First-principles data

formula & space group & functional & mean atomic volume [Å3/atom] \\
\hline
La$_2$InN & Cmcm, no. 63 & r2SCAN & 24.4 \\